Computed values

formula & space group & system & functional & energy of hydrogen adsorption with the regularized-restored SCAN (r²SCAN) functional [eV] \\
\hline
α-sodium iridate & - & (0 0 1) slab, slab: large & r²SCAN & -0.304 \\
CeHf2N4 & Cmcm, #63 & (1 3 0) slab & r²SCAN & -1.20 \\
Zr2V3Ru & P6_3/mmc, #194 & (10-10) slab & r²SCAN & -1.194 \\
Al5Se8 & F-43m, #216 & (1 0 0) slab, slab: large & r²SCAN & -0.545 \\